First-principles data

Crystal & Symmetry & System & Functional & Remark & Result \\
\hline
Y$_{2}$K$_{3}$SbTe$_{6}$ & C2/m & - & r2SCAN+rVV10 & - & energy above hull 1 meV/atom; cohesive energy 3.75 eV/atom; density 4.67 g/cm³; formation energy with spin-orbit coupling -1.302 eV/atom \\
VAg$_{2}$TlS$_{4}$ & I$\bar{4}$2m & - & DFT (r2SCAN) & - & volume 23.5 Å³/atom \\
Ba2Zn2Sb3 & C2/m & - & r2SCAN+rVV10 & - & bulk over shear modulus 1.60; longitudinal sound speed 3.61 km/s; transverse sound speed 2.11 km/s; mean sound speed 2.34 km/s; Debye temperature 221 K; minimum lattice thermal conductivity 0.44 W/(m K) \\
YInN2 & I41/amd & - & DFT (LDA) & - & formation energy -1.04 eV/atom \\
NbZrO$_{4}$ & P$\bar{1}$ & - & r2SCAN+DMFT at 600 K & - & magnetic ions' share of the states at the poorer edge of the gap by DMFT, taken as 0 if there is no gap or a wide band sets it 0.00 % \\
TeS$_{2}$O$_{8}$ & C2/m & - & r2SCAN+rVV10 & - & electrons per atom (filled shells, Te 5s) 1.8; band centre from the valence band top (filled shells, Te 5s) -8.85 eV; electrons per atom (filled shells, Te 5p) 1.7; band centre from the valence band top (filled shells, Te 5p) -5.74 eV; electrons per atom (filled shells, S 3p) 1.2; band centre from the valence band top (filled shells, S 3p) -6.21 eV \\
Zn$_{4}$LuY$_{3}$P$_{4}$O$_{4}$ & Pm & - & MACE-MPA-0+D3(BJ) (machine-learned potential) & - & shear modulus (Hill average) 52.87 GPa; Young's modulus (Hill average) 135.9 GPa; highest zone-centre vibration of the computed cell 451.5 cm⁻¹; energy of mixing from LuZnPO and YZnPO in the R-3m structure -3.113 meV/atom; Poisson's ratio (Hill average) 0.285; longitudinal speed of sound in a polycrystal 5.548 km/s \\
Pt$_{4}$YLa & F$\bar{4}$3m & - & DFT (r2SCAN) & - & field gradient Vzz (La) 0.00 ×10²¹ V/m²; field gradient Vzz (Y) 0.00 ×10²¹ V/m² \\
InCuTeS & Cc & - & r2SCAN+rVV10 and r2SCAN & signs depend on the cell's orientation & piezoelectric stress coefficient (e11) -0.15 C/m²; piezoelectric stress coefficient (e12) -0.03 C/m²; piezoelectric stress coefficient (e13) -0.06 C/m²; piezoelectric stress coefficient (e15) 0.10 C/m²; piezoelectric stress coefficient (e24) -0.10 C/m²; piezoelectric stress coefficient (e26) 0.01 C/m² \\
Bi$_{4}$Au$_{2}$Pd & R$\bar{3}$m & - & r2SCAN+rVV10 & - & volume 25.7 Å³/atom \\
Co$_{5}$AlTa$_{2}$ & C222 & - & EAM (force field) & - & bulk modulus 189 GPa \\
ordered MnGe$_{0.25}$Si$_{0.75}$ & P2$_{1}$ & (100) surface & DFT (r2SCAN) & - & work function 4.43 eV \\